First-principles data

compound  space group  method  E_f [eV/atom]
tetragonal As1 Sc2  P4/nmm, tetragonal  RPA@r2SCAN  -1.03